La3AuGeSe7 [P6_3], T/K = 300 | r2SCAN+rVV10 | cubic-to-harmonic force ratio in percent at classical thermal displacements: 19 | percent 4-phonon contribution to τ⁻¹ of heat-carrying phonons: 5 | tunnelling contribution as a percentage of thermal conductivity: 11
Sc2Mn4SiGeC2 [Amm2], [100], [001] shear strain component = +6.75% | r2SCAN+rVV10 | magnetization M: 0.7 μB/atom
La2TeS2 [P-3m1], T/K = 300 | r2SCAN+rVV10 | lattice component of thermal conductivity (κ_l): 4.9 W m⁻¹ K⁻¹ | κ_lat without phonon-isotope scattering: 5.0 W m⁻¹ K⁻¹ | lattice thermal conductivity at a grain size of 100 nm: 3.2 W m⁻¹ K⁻¹ | thermal diffusivity α (lattice only): 3.8 mm²/s | isochoric heat capacity per unit volume: 1.30 MJ/(m³ K) | C_v-weighted anharmonic phonon linewidth as % of frequency: 1.3
ordered W0.8Mo0.2C [Amm2] | HSE06 | enthalpy of formation: -0.2 eV atom⁻¹
Na2B2Se7 [C2/c] | r2SCAN | dimensionless Fröhlich coupling strength for electrons: 2.74 | e⁻ polaron binding energy: 42 meV | polaron effective mass m*_p (electron): 1.2 m₀ | Fröhlich coupling constant α for holes: 4.18 | polaron binding energy E_p (holes): 64 meV | mean longitudinal optical phonon energy: 15 meV
PdPt3Te3Se5 [R3] | SCAN (remark: doubtful: it includes the strain energy of another functional's geometry) | enthalpy of formation: -0.3 eV atom⁻¹
YZnSn2 [P4/nmm], (112) slab, top layer Sn, then Y2Zn2Sn2 | r2SCAN | surface relaxation Δz of the outer Sn atoms (relative to the slab center, outward positive): 0.11 Å
monoclinic Y2O3 [C2/m], +1.5% uniaxial strain along [100] | r2SCAN | softest optical mode frequency at q = 0 (negative if unstable): 92.84 cm⁻¹
MgZrCo [Cmcm] | r2SCAN | d ln M/d ln V: 1.87 | bulk modulus (K): 67.2 GPa
Np2Co2In [P4/mbm], (100) slab, top layer half a plane of In, then Co | r2SCAN | average surface stress (f_xx + f_yy)/2 (positive in tension): 0.7 N/m
Zn2FeSbO6 [R3] | r2SCAN + SOC | magnetic anisotropy constant K: 0.045 MJ/m³ | magnetic anisotropy energy (MAE): 0.030 meV per magnetic atom
CsAgBr2Cl [I4/mmm], neutral Br-on-Cl antisite, 30-atom cell, μ_i = μ_i(pure element) | SCAN (remark: doubtful: it includes the strain energy of another functional's geometry) | formation enthalpy: 0.2 eV
hexagonal WC(11-20) on top of orthorhombic NdBO3(100) | r2SCAN+rVV10 (remark: this method failed a lab check: work of separation) | ideal work of separation (W_sep): 1.76 J m-2
C4H6N4O3S2 [P-1], at 3 GPa | N12 (remark: doubtful) | direction-averaged hole mass m_h (harmonic mean): 4.982 m₀
FeGaV3Se8 [R3m] | r2SCAN | C11: 116 GPa | C12: 37.1 GPa | C13: 26.7 GPa | C33: 112 GPa | C44: 25.7 GPa | C14: 8.2 GPa
Ni2VSe4 [P-42m] | r2SCAN+rVV10 (remark: metallic, and in good metals electrons carry most of the heat) | K/G: 2.00 | compressional wave velocity: 2.96 km/s | transverse acoustic velocity: 1.62 km/s | mean acoustic wave velocity: 1.81 km/s | Debye temp.: 191 K | κ_min: 0.43 W m⁻¹ K⁻¹
NiSi(BO3)2 [R-3], at 300 K | r2SCAN+U | a-axis lattice thermal conductivity of a single 100 nm grain: 16 W m⁻¹ K⁻¹ | lattice contribution to the thermal conductivity along b within one grain of size 100 nm: 16 W m⁻¹ K⁻¹ | κ_L along c in a single 100 nm grain: 10 W m⁻¹ K⁻¹
ZnTaO3 [P-1], conduction electrons | HSE06 + SOC | maximum S²σ/τ at 300 K for abs(S) ≥ 100 μV/K: 9.3 ×10¹⁰ W/(m K² s)
Ca2AgZn [P21/m] | r2SCAN | C11: 54.7 GPa | C12: 29.5 GPa | C13: 25.1 GPa | C22: 59.2 GPa | C23: 32.7 GPa | C33: 44.6 GPa
MgV8O20 [Pm] | PBEsol+DMFT at 600 K, paramagnetic | largest instantaneous local magnetic moment along one axis from DMFT: 1.68 μB | largest long-lived local moment along one axis in paramagnetic DMFT: 1.01 μB
cubic ScN(100) grown on tetragonal CuAlS2(101) | r2SCAN+rVV10 with HSE06 band edges | VBM of ScN relative to CuAlS2: 0.85 eV | CBM of ScN relative to CuAlS2: -1.36 eV
InGa5B2Sb8 [R3m], uniaxial ε_[11-20] = -3%, ε_⊥ = 0 | MACE-MPA-0+D3(BJ) (machine-learned potential) | softest optical mode frequency at q = 0 (negative if unstable): 19.54 cm⁻¹
BaMg2Ge2 [P4/nmm] | r2SCAN | enthalpy of formation: -0.5 eV atom⁻¹
amorphous Ge26P14Si7Te53 | r2SCAN (remark: a learned potential made the glass) | static dielectric constant: 23.789